First-principles data

HSE06 run on rhombohedral KBH₄ (R3m, rhombohedral) finished: theoretical bandgap energy = 7.45 eV